Computed values

r2SCAN+rVV10 run on cubic CaCdCl₆Cs₂ [Fm3̄m] finished: m_e* = 0.46 mₑ
r2SCAN+U run on FeOsO4 [I41md] finished: m_e* = 1.90 mₑ
PBEsol run on orthorhombic Ag₂AsCs₄P [Amm2] (remark: doubtful) finished: m_e* = 0.36 mₑ
r²SCAN run on rhombohedral I₆InRbTlY [R3] (remark: doubtful) finished: m_e* = 1.89 mₑ